First-principles data

| Crystal | Symmetry | System | Functional | Remark | ω_max(Γ) [cm-1] |
|---|---|---|---|---|---|
| TaRh2 | Cmmm | -1.6% biaxial strain in the (001) plane | r2SCAN | without LO-TO splitting | 245 |